ZrSe2S (P21/m) by r2SCAN+rVV10 => vibrational entropy (50 K) 13.2 J/(mol K), vibrational entropy (100 K) 42.8 J/(mol K), vibrational entropy (200 K) 93.6 J/(mol K), vibrational entropy (298 K) 129.2 J/(mol K), vibrational entropy (600 K) 196.0 J/(mol K), vibrational entropy (1000 K) 246.4 J/(mol K)
boron phosphide (BP) (R-3m) by DFT (r2SCAN) => vibrational entropy (50 K) 0.2 J/(mol K), vibrational entropy (100 K) 2.0 J/(mol K), vibrational entropy (200 K) 10.2 J/(mol K), vibrational entropy (298 K) 19.8 J/(mol K), vibrational entropy (600 K) 45.6 J/(mol K), vibrational entropy (1000 K) 68.8 J/(mol K) [measured: BP (zincblende, F-43m): standard entropy = 26.8 J/(mol K) (298.15 K)]
olivine Mn2GeS4 by DFT (r2SCAN) => vibrational entropy (50 K) 18.9 J/(mol K), vibrational entropy (100 K) 65.1 J/(mol K), vibrational entropy (200 K) 148.4 J/(mol K), vibrational entropy (298 K) 208.6 J/(mol K), vibrational entropy (600 K) 324.8 J/(mol K), vibrational entropy (1000 K) 412.3 J/(mol K)
Ru2O3F3 (R-3) by DFT (r2SCAN) => vibrational entropy (50 K) 8.0 J/(mol K), vibrational entropy (100 K) 34.4 J/(mol K), vibrational entropy (200 K) 100.0 J/(mol K), vibrational entropy (298 K) 156.0 J/(mol K), vibrational entropy (600 K) 277.6 J/(mol K), vibrational entropy (1000 K) 374.4 J/(mol K)
Ca2GaRhO5 (Cmc21) by DFT (r2SCAN) => vibrational entropy (50 K) 7.2 J/(mol K), vibrational entropy (100 K) 35.1 J/(mol K), vibrational entropy (200 K) 105.3 J/(mol K), vibrational entropy (298 K) 168.3 J/(mol K), vibrational entropy (600 K) 304.2 J/(mol K), vibrational entropy (1000 K) 414.0 J/(mol K)
CuCrHfS4 (Imma) by DFT (r2SCAN) => vibrational entropy (50 K) 18.9 J/(mol K), vibrational entropy (100 K) 59.5 J/(mol K), vibrational entropy (200 K) 138.6 J/(mol K), vibrational entropy (298 K) 197.4 J/(mol K), vibrational entropy (600 K) 312.9 J/(mol K), vibrational entropy (1000 K) 400.4 J/(mol K)
NiAs-type rhodium monotelluride (RhTe) by DFT (r2SCAN) => vibrational entropy (50 K) 10.8 J/(mol K), vibrational entropy (100 K) 32.0 J/(mol K), vibrational entropy (200 K) 62.0 J/(mol K), vibrational entropy (298 K) 81.0 J/(mol K), vibrational entropy (600 K) 115.4 J/(mol K), vibrational entropy (1000 K) 140.6 J/(mol K)
CaB2S4 (Pbcn) by DFT (r2SCAN) => vibrational entropy (50 K) 20.3 J/(mol K), vibrational entropy (100 K) 58.1 J/(mol K), vibrational entropy (200 K) 123.2 J/(mol K), vibrational entropy (298 K) 172.2 J/(mol K), vibrational entropy (600 K) 275.8 J/(mol K), vibrational entropy (1000 K) 360.5 J/(mol K)
Cd2SeS (P-4m2) by r2SCAN+rVV10 => vibrational entropy (50 K) 30.8 J/(mol K), vibrational entropy (100 K) 67.6 J/(mol K), vibrational entropy (200 K) 122.4 J/(mol K), vibrational entropy (298 K) 159.2 J/(mol K), vibrational entropy (600 K) 226.8 J/(mol K), vibrational entropy (1000 K) 277.2 J/(mol K)
Zr3In (Pm-3m) by DFT (r2SCAN) => vibrational entropy (50 K) 14.4 J/(mol K), vibrational entropy (100 K) 52.0 J/(mol K), vibrational entropy (200 K) 110.0 J/(mol K), vibrational entropy (298 K) 147.6 J/(mol K), vibrational entropy (600 K) 216.0 J/(mol K), vibrational entropy (1000 K) 266.8 J/(mol K)
Sc4AsTe3 (Cmmm) by DFT (r2SCAN) => vibrational entropy (50 K) 35.2 J/(mol K), vibrational entropy (100 K) 107.2 J/(mol K), vibrational entropy (200 K) 219.2 J/(mol K), vibrational entropy (298 K) 293.6 J/(mol K), vibrational entropy (600 K) 428.8 J/(mol K), vibrational entropy (1000 K) 530.4 J/(mol K)
CaZn2Sb2 (P-3m1) by r2SCAN+rVV10 => vibrational entropy (50 K) 31.5 J/(mol K), vibrational entropy (100 K) 83.5 J/(mol K), vibrational entropy (200 K) 157.5 J/(mol K), vibrational entropy (298 K) 204.5 J/(mol K), vibrational entropy (600 K) 290.5 J/(mol K), vibrational entropy (1000 K) 353.5 J/(mol K)
Fe2VGa (Fm-3m) by DFT (r2SCAN) => vibrational entropy (50 K) 4.4 J/(mol K), vibrational entropy (100 K) 24.4 J/(mol K), vibrational entropy (200 K) 70.4 J/(mol K), vibrational entropy (298 K) 105.2 J/(mol K), vibrational entropy (600 K) 171.6 J/(mol K), vibrational entropy (1000 K) 221.6 J/(mol K)
La2O2(CO3) (C2/c) by DFT (r2SCAN) => vibrational entropy (50 K) 12.8 J/(mol K), vibrational entropy (100 K) 48.0 J/(mol K), vibrational entropy (200 K) 115.2 J/(mol K), vibrational entropy (298 K) 168.0 J/(mol K), vibrational entropy (600 K) 280.8 J/(mol K), vibrational entropy (1000 K) 374.4 J/(mol K)
Cu3TaTeSe2S (Cm) by DFT (r2SCAN) => vibrational entropy (50 K) 39.2 J/(mol K), vibrational entropy (100 K) 108.8 J/(mol K), vibrational entropy (200 K) 216.8 J/(mol K), vibrational entropy (298 K) 289.6 J/(mol K), vibrational entropy (600 K) 424.8 J/(mol K), vibrational entropy (1000 K) 525.6 J/(mol K)
ordered Cd0.75Zn0.25Se (P-43m) by r2SCAN+rVV10 => vibrational entropy (50 K) 15.2 J/(mol K), vibrational entropy (100 K) 35.0 J/(mol K), vibrational entropy (200 K) 64.0 J/(mol K), vibrational entropy (298 K) 82.6 J/(mol K), vibrational entropy (600 K) 116.8 J/(mol K), vibrational entropy (1000 K) 142.2 J/(mol K)
Ca3Cu2O4Br2 (I4/mmm) by r2SCAN+rVV10 => vibrational entropy (50 K) 22 J/(mol K), vibrational entropy (100 K) 82 J/(mol K), vibrational entropy (200 K) 200 J/(mol K), vibrational entropy (298 K) 288 J/(mol K), vibrational entropy (600 K) 465 J/(mol K), vibrational entropy (1000 K) 602 J/(mol K)
BiMg2InO6 (R3) by DFT (r2SCAN) => vibrational entropy (50 K) 9 J/(mol K), vibrational entropy (100 K) 38 J/(mol K), vibrational entropy (200 K) 112 J/(mol K), vibrational entropy (298 K) 180 J/(mol K), vibrational entropy (600 K) 331 J/(mol K), vibrational entropy (1000 K) 453 J/(mol K)
D022 VNi3 (I4/mmm) by DFT (r2SCAN) => vibrational entropy (50 K) 3.6 J/(mol K), vibrational entropy (100 K) 23.6 J/(mol K), vibrational entropy (200 K) 70.4 J/(mol K), vibrational entropy (298 K) 104.8 J/(mol K), vibrational entropy (600 K) 171.6 J/(mol K), vibrational entropy (1000 K) 221.6 J/(mol K)
rock-salt cesium fluoride (CsF) (Fm-3m) by DFT (r2SCAN) => vibrational entropy (50 K) 18.8 J/(mol K), vibrational entropy (100 K) 42.4 J/(mol K), vibrational entropy (200 K) 73.0 J/(mol K), vibrational entropy (298 K) 92.2 J/(mol K), vibrational entropy (600 K) 126.6 J/(mol K), vibrational entropy (1000 K) 152.0 J/(mol K) [measured: standard entropy = 92.8 J/(mol K) (298 K)]
Bi2Te2S (R3m) by r2SCAN+rVV10 => vibrational entropy (50 K) 47.5 J/(mol K), vibrational entropy (100 K) 108.0 J/(mol K), vibrational entropy (200 K) 185.5 J/(mol K), vibrational entropy (298 K) 233.5 J/(mol K), vibrational entropy (600 K) 319.5 J/(mol K), vibrational entropy (1000 K) 383.0 J/(mol K)
Ba2SrCaS4 (P2/m) by r2SCAN+rVV10 => vibrational entropy (50 K) 29.6 J/(mol K), vibrational entropy (100 K) 96.8 J/(mol K), vibrational entropy (200 K) 207.2 J/(mol K), vibrational entropy (298 K) 280.8 J/(mol K), vibrational entropy (600 K) 416.0 J/(mol K), vibrational entropy (1000 K) 517.6 J/(mol K)
BaGaAlTe4 (P4/nbm) by r2SCAN+rVV10 => vibrational entropy (50 K) 58.1 J/(mol K), vibrational entropy (100 K) 133.0 J/(mol K), vibrational entropy (200 K) 234.5 J/(mol K), vibrational entropy (298 K) 299.6 J/(mol K), vibrational entropy (600 K) 418.6 J/(mol K), vibrational entropy (1000 K) 507.5 J/(mol K)
CsCuO2 (Cmcm) by DFT (r2SCAN) => vibrational entropy (50 K) 22.0 J/(mol K), vibrational entropy (100 K) 49.2 J/(mol K), vibrational entropy (200 K) 88.8 J/(mol K), vibrational entropy (298 K) 118.8 J/(mol K), vibrational entropy (600 K) 180.0 J/(mol K), vibrational entropy (1000 K) 229.2 J/(mol K)